r2SCAN+rVV10 run on KTl3Ce2Se6 (C2/m) finished: mean Bader charge (K) = 0.79 e, mean Bader charge (Tl) = 0.56 e, mean Bader charge (Ce) = 1.82 e, mean Bader charge (Se) = -1.02 e
DFT (r2SCAN) run on Cr5B2P (I4/mcm, no. 140) finished: mean Bader charge (Cr) = 0.72 e, mean Bader charge (B) = -1.09 e, mean Bader charge (P) = -1.44 e
DFT (r2SCAN) run on AcV3O9 (C2221, no. 20) finished: mean Bader charge (Ac) = 2.45 e, mean Bader charge (V) = 2.29 e, mean Bader charge (O) = -1.03 e
DFT (r2SCAN) run on ThNiSiH (P3m1, no. 156) finished: mean Bader charge (Th) = 1.91 e, mean Bader charge (Ni) = -0.58 e, mean Bader charge (Si) = -0.85 e, mean Bader charge (H) = -0.48 e
DFT (r2SCAN) run on W2Mn21C6 (Fm-3m, no. 225) finished: mean Bader charge (W) = 0.15 e, mean Bader charge (Mn) = 0.41 e, mean Bader charge (C) = -1.49 e
DFT (r2SCAN) run on SrMgCu4 (F-43m, no. 216) finished: mean Bader charge (Sr) = 1.20 e, mean Bader charge (Mg) = 1.43 e, mean Bader charge (Cu) = -0.66 e
DFT (r2SCAN) run on MgRuGa2 (P21/c, no. 14) finished: mean Bader charge (Mg) = 1.58 e, mean Bader charge (Ru) = -1.49 e, mean Bader charge (Ga) = -0.04 e
DFT (r2SCAN) run on FeCoIr2 (P4/mmm, no. 123) finished: mean Bader charge (Fe) = 0.81 e, mean Bader charge (Co) = 0.48 e, mean Bader charge (Ir) = -0.64 e
DFT (r2SCAN) run on Mn2Fe2IrPtAl2 (P-4m2, no. 115) finished: mean Bader charge (Mn) = 0.70 e, mean Bader charge (Fe) = -0.11 e, mean Bader charge (Ir) = -2.58 e, mean Bader charge (Pt) = -2.36 e, mean Bader charge (Al) = 1.88 e
DFT (r2SCAN) run on BaRh2Zn3 (P6/mmm, no. 191) finished: mean Bader charge (Ba) = 1.23 e, mean Bader charge (Rh) = -0.75 e, mean Bader charge (Zn) = 0.09 e
r2SCAN+rVV10 run on Ba5Sb4 (Cmce) finished: mean Bader charge (Ba) = 1.27 e, mean Bader charge (Sb) = -1.58 e
DFT (r2SCAN) run on TiTe (P63/mmc, no. 194) finished: mean Bader charge (Ti) = 1.25 e, mean Bader charge (Te) = -1.25 e
DFT (r2SCAN) run on Y2ScN3 (P-3m1) finished: mean Bader charge (Y) = 1.95 e, mean Bader charge (Sc) = 1.90 e, mean Bader charge (N) = -1.94 e
DFT (r2SCAN) run on OsO2 (P42/mnm) finished: mean Bader charge (Os) = 2.01 e, mean Bader charge (O) = -1.00 e
DFT (r2SCAN) run on VCoGa5 (P4/mmm, no. 123) finished: mean Bader charge (V) = 0.89 e, mean Bader charge (Co) = -0.57 e, mean Bader charge (Ga) = -0.06 e
DFT (r2SCAN) run on Ca2PdSi (P21/m, no. 11) finished: mean Bader charge (Ca) = 1.36 e, mean Bader charge (Pd) = -1.53 e, mean Bader charge (Si) = -1.19 e
DFT (r2SCAN) run on BaSrTcO4 (I4mm, no. 107) finished: mean Bader charge (Ba) = 1.53 e, mean Bader charge (Sr) = 1.61 e, mean Bader charge (Tc) = 2.06 e, mean Bader charge (O) = -1.30 e
DFT (r2SCAN) run on CoNb4S8 (P63/mmc, no. 194) finished: mean Bader charge (Co) = 0.88 e, mean Bader charge (Nb) = 1.63 e, mean Bader charge (S) = -0.92 e
DFT (r2SCAN) run on LiNpNSe (R-3m) finished: mean Bader charge (Li) = 0.87 e, mean Bader charge (Np) = 2.11 e, mean Bader charge (N) = -1.55 e, mean Bader charge (Se) = -1.43 e
DFT (r2SCAN) run on NbCo4Ga3 (R-3m, no. 166) finished: mean Bader charge (Nb) = 1.11 e, mean Bader charge (Co) = -0.43 e, mean Bader charge (Ga) = 0.20 e
DFT (r2SCAN) run on ordered Mg0.5Zn0.5TiO3 (R3, no. 146) finished: mean Bader charge (Mg) = 1.77 e, mean Bader charge (Zn) = 1.39 e, mean Bader charge (Ti) = 2.32 e, mean Bader charge (O) = -1.30 e
r2SCAN+rVV10 run on ReOCl4 (P21/c, no. 14) finished: mean Bader charge (Re) = 2.28 e, mean Bader charge (O) = -0.65 e, mean Bader charge (Cl) = -0.41 e
DFT (r2SCAN) run on AgBiOSe (Pca21) finished: mean Bader charge (Ag) = 0.27 e, mean Bader charge (Bi) = 1.77 e, mean Bader charge (O) = -1.24 e, mean Bader charge (Se) = -0.80 e
r2SCAN+rVV10 run on PdSb2S4 (P21/c, no. 14) finished: mean Bader charge (Pd) = 0.39 e, mean Bader charge (Sb) = 1.23 e, mean Bader charge (S) = -0.71 e